According to r2SCAN, orthorhombic HfAl<sub>2</sub>CaO<sub>6</sub> (space group Pbca, No. 61) has a magnetization M of 0.00 μB/atom.
At the r²SCAN+D3(BJ) level, trigonal Pt<sub>2</sub>TiSe<sub>4</sub>Te<sub>2</sub> (space group P-3m1, No. 164) (uniaxial strain ∥ [11-20]: +2%, transverse dimensions constant) shows a magnetization M of 0.03 μB/atom.
According to r2SCAN, tetragonal YbPS<sub>4</sub> (space group I4<sub>1</sub>/acd, No. 142) has a magnetization M of 0.00 μB/atom.
At the vdW-DF2 level, tetragonal In<sub>2</sub>FeS<sub>4</sub> (space group I-4, No. 82) shows a magnetization M of 0.57 μB/atom.
At the r²SCAN+U+rVV10 level, monoclinic FeSbO<sub>2</sub>Br (space group P2<sub>1</sub>, No. 4) shows a magnetization M of 0.00 μB/atom.
According to r2SCAN, orthorhombic Ca<sub>2</sub>Si has a magnetization M of 0.00 μB/atom.
At the r2SCAN level, cubic Os<sub>3</sub>Cr (space group Pm-3m, No. 221) shows a magnetization M of 0.00 μB/atom.
According to r2SCAN, Sr2NpO2N2 (space group I4/mmm) has a magnetization M of 0.00 μB/atom.
At the r2SCAN level, Hf2NiCu3 (space group P4mm) shows a magnetization M of 0.04 μB/atom.
According to r²SCAN+rVV10, Ba6IrIn (space group C2/m) has a magnetization M of 0.00 μB/atom.
According to r2SCAN, orthorhombic GaCa<sub>2</sub>Ge (space group Amm2, No. 38) has a magnetization M of 0.00 μB/atom.
According to HSE06, monoclinic CoFe<sub>5</sub>MnGe (space group Pm, No. 6) has a magnetization M of 2.46 μB/atom.